tetragonal In₇ZnCaSr [P4mm] / DFT-r2SCAN / volume per atom 27 Å^3/atom
CsV3Bi4Te [P6/mmm] / DFT-r2SCAN / E_form -0.3 eV/atom
hexagonal MgB₂ / DFT-PBEsol / frequency of the lowest Γ-point optical mode (negative values denote imaginary frequencies) 342.5 cm-1 / mean free path of electrons at room temperature 19.73 nm
monoclinic Al₅Cu [P2/m] / EAM (force field) / frequency of the lowest Γ-point optical mode (negative values denote imaginary frequencies) 98.08 cm-1
rhombohedral KAsTe₂ [R3̄m] / r2SCAN, of the electrons alone, at long wavelengths / double refraction 1.795 / index of refraction 3.752
rhombohedral BiYTe₃ [R3m] / DFT-PBE / crystal density 6.27 g/cc / energy relative to the most stable decomposition products 27 meV per atom / cohesive energy of the solid 3.61 eV/atom [measured: BiYTe3 (Bi2Te2S type, R-3m): density = 6.7 g/cm³ (X-ray density)]
monoclinic VMn₂O₄ [C2/m] / DFT-r2SCAN / highest magnetic moment on any atom 3.88 μB / magnetic polarization J 0.46 T / energy change from FM to the most stable non-FM ordering -32.9 meV per magnetic atom
tetragonal ordered Zr₀.₅Hf₀.₅C [P4/mmm], lattice parameters set to ZrTaC₂ values / DFT-r2SCAN / room-temperature resistivity 13 uOhm cm
tetragonal Ni₂RbSe₂ [I4/mmm] / DFT-r2SCAN / highest magnetic moment on any atom 0.98 μB / magnetic polarization J 0.26 T / absolute DOS spin polarization at EF 40 % / energy change from FM to the most stable non-FM ordering 4 meV per magnetic atom
NaCl, lattice parameters set to AgCl values / HSE06@PBE / calculated Eg^dir 6.850 eV [measured: unstrained NaCl (Fm-3m): band gap = 9.1 eV]
Ga2AlAs3 [I-4m2] / PET-OMat-S (machine-learned potential) / E_form -0.4 eV/atom
cubic Mg₂Si, uniaxial strain ε = -2.25% along [110] / PBEsol on HSE06 bands + SOC (remark: doubtful) / mean hole mobility transverse to the applied stress at room temperature 130.1 cm² V⁻¹ s⁻¹ [measured: unstrained Mg2Si (antifluorite, Fm-3m): hole mobility = 70 cm²/(V s) (298 K)]